First-principles data

According to r2SCAN+U, V2Mo3O14 (C2) has a mass per unit volume of 4.06 g/cm³ and a ΔE vs. competing phases of 48 meV per atom.
At the r2SCAN+rVV10 level, TiPbO4 (P2_1/c) shows a mass per unit volume of 7.37 g/cm³, a ΔE vs. competing phases of 62 meV per atom and a crystal binding energy relative to isolated atoms of 5.38 eV per atom.
According to r²SCAN, Co3Sc4 (R-3m) has a mass per unit volume of 5.057 g/cm³, a mean nearest-neighbor separation of 2.651 Å, a unit-cell parameter a of 4.354 Å, a c-axis length of 21.39 Å and an average Co-site bond length (8 nearest neighbors) of 2.675 Å.
According to r2SCAN+rVV10, AlCo2Ta2Sb (I-42d) has a mass per unit volume of 10.69 g/cm³, a ΔE vs. competing phases of 60 meV per atom and a crystal binding energy relative to isolated atoms of 5.88 eV per atom.
According to r2SCAN+rVV10, glassy Sb55Te45 (remark: a learned potential made the glass) has a mass density ρm of 6.010 g/cm³, a Young modulus of 25.649 GPa, a mean coordination number ⟨r⟩ of 2.780, an average nearest-neighbor bond length of 2.914 Å and a formation energy relative to the pure elements of 0.038 eV per atom.
According to r²SCAN, ZrFe4Ge2 (Pnnm) has a mass per unit volume of 7.66 g/cm³, a ΔE vs. competing phases of 42 meV per atom, a crystal binding energy relative to isolated atoms of 4.85 eV per atom and a DOS(EF) of 0.43 per eV per atom.
At the r2SCAN+rVV10 level, Bi4Al4Sc (Pm) shows a mass per unit volume of 7.33 g/cm³, a ΔE vs. competing phases of 67 meV per atom, a crystal binding energy relative to isolated atoms of 3.41 eV per atom and a DOS(EF) of 0.35 per eV per atom.
At the r²SCAN level, Cr2CAs (R-3m) shows a mass per unit volume of 6.57 g/cm³, a crystal binding energy relative to isolated atoms of 4.46 eV per atom and a DOS(EF) of 0.293 per eV per atom.